First-principles data

[r2SCAN+rVV10] CaSn2Se4 (Cmcm): density of states at the Fermi energy including spin-orbit interaction = 0.25 per eV per atom
[HSE] Cs2KLi2SiSe2 (P-42m): calculated direct gap Eg^dir = 2.13 eV, calculated band gap with SOC = 2.08 eV
[r²SCAN] Mg2TiNbO5N (Pbca): calculated band gap = 2.72 eV
[r2SCAN+rVV10] Y6Sb5Te (C2/m): color coordinate L* = 69, redness (a*) = -1, CIELAB yellow-blue coordinate b* = 1, chroma C* = 1
[r2SCAN+rVV10] Ag2MgGaTe4 (I-4): ρ × λ (worst axis) = 31.6 ×10⁻¹⁶ Ω m²
[optB88-vdW] delafossite ScCuO2 (R-3m), +1.5% biaxial strain in the (11-20) plane, other dimensions held: lowest zone-center optical phonon frequency (negative if imaginary) = 129.8 cm⁻¹
[r2SCAN+rVV10] SrEr2Se4 (Pnma): splitting of the top two valence bands = 0.06 eV
[r²SCAN] Ta4InGeN2 (P-6m2): intrinsic resistivity at 300 K = 68.2 micro-ohm cm
[r²SCAN] Y2Ir3PdGa4 (P-4m2): plasma energy = 4.21 eV, rms band velocity at the Fermi level = 5.16 ×10⁵ m/s, resistivity–mean free path product (ρλ) = 14.9 ×10⁻¹⁶ Ω m², smallest principal plasma frequency = 3.27 eV, largest principal plasma frequency = 4.62 eV, product of resistivity and electron mean free path along the most favourable axis = 12.1 ×10⁻¹⁶ Ω m²
[r2SCAN+rVV10] Ba5Ga2Se8 (Cmce): nearest-neighbour Ga–Se distance = 2.37 Å, nearest-neighbour Ba–Se distance = 3.11 Å
[HSE] RaRhIrO6 (P312): calculated direct gap Eg^dir = 0.63 eV, calculated band gap with SOC = 0.00 eV
[r2SCAN with HSE06 band edges] Mg2CdS3 (Fdd2), Li on Cd's site, in the growth that favours it most: formation energy in the +1 charge state with the Fermi level at the valence band maximum = 0.73 eV, formation energy in the 0 charge state with the Fermi level at the valence band maximum = 1.14 eV, formation energy in the -1 charge state with the Fermi level at the valence band maximum = 2.18 eV